Computed values

ZnGa2TeO6 in C2/c by r2SCAN -> G-modulus 46.6 GPa, elastic modulus (E) 123 GPa, Poisson's ratio ν 0.31, mass density 5.90 g/cc, bulk modulus (K) 107 GPa, universal elastic anisotropy (AU) 0.65
HfV2O7 in Pa-3 by r2SCAN -> ΔHf -2.92 eV atom⁻¹
Y4Si3 in I-43d, compare: mixture by PBEsol against the same mixture relaxed again -> PBEsol energy relative to the mixture of competing phases 47 meV/atom
Sc6Al2O in Fm-3m by TM -> mean atomic volume 19.0 Å³/atom